First-principles data

DFT (r2SCAN) gives Sr$_{8}$In$_{2}$Si (space group Immm, No. 71) a volume of the unit cell (Z = 2) of 853.2 Å³.
DFT (PBEsol) gives K$_{2}$PdNiH$_{6}$ (space group P$\bar{3}$m1, No. 164) a volume of the unit cell (10 atoms) of 134.5 Å³ and a volume per atom of 13.45 Å³.
DFT (r2SCAN) predicts that GdAu5Cd (space group I-4m2) has a volume of the unit cell of 277.1 Å³ and a number of atoms in the cell of 14.
r²SCAN+rVV10 gives TaPtS$_{5}$ (space group Cmcm, No. 63) a volume of the unit cell (28 atoms) of 552.7 Å³ and a volume per atom of 19.74 Å³.
r²SCAN+D3(BJ) predicts that LaInS3 (space group Cmc21) has a volume of the unit cell (Z = 4) of 563.7 Å³.
DFT (r2SCAN) predicts that Ba$_{4}$CuRe$_{2}$O$_{12}$ (space group C2/m, No. 12) has a volume of the unit cell (Z = 2) of 525.9 Å³.
DFT (PBEsol) predicts that Cu$_{2}$SnS$_{3}$ (space group Fdd2, No. 43) has a volume of the unit cell (Z = 16) of 1874 Å³.
DFT (r2SCAN) gives Sc$_{4}$PdCu$_{2}$Ga (space group R$\bar{3}$m, No. 166) a volume of the unit cell (hexagonal axes) of 423.7 Å³, a number of atoms in the cell of 24 and a volume per atom of 17.66 Å³.
DFT (PBEsol) predicts that BaSr2Sn3O9 (space group P4/mmm) has a volume of the unit cell (Z = 1) of 204.4 Å³.
DFT (r2SCAN) gives Mg2CdZn2Se5 (space group R3m) a volume of the unit cell (hexagonal axes, 30 atoms) of 759.7 Å³.
EAM (force field) gives TiMo3Fe8 (space group P3m1) a volume of the unit cell (Z = 1) of 158.1 Å³ and a volume per atom of 13.17 Å³.
r²SCAN+U gives rhodonite (MnSiO$_{3}$) a volume of the unit cell (50 atoms) of 582.5 Å³.
DFT (r2SCAN) gives Cd$_{2}$SiF$_{6}$ (space group R3m, No. 160) a volume of the unit cell (hexagonal axes) of 496.8 Å³ and a number of atoms in the cell of 27.
BEEF-vdW predicts that HfNbRuZn (space group I4/mmm) has a volume of the unit cell of 272.2 Å³, a number of atoms in the cell of 16 and a volume per atom of 17.01 Å³.
DFT (r2SCAN) gives Fe3Ni3Ga2 (space group Fmmm) a volume of the unit cell of 377.6 Å³ and a number of atoms in the cell of 32.
DFT (PBEsol) gives Mo$_{2}$S$_{3}$ (space group P2$_{1}$/m, No. 11) a volume of the unit cell of 159.3 Å³ and a number of formula units Z of 2.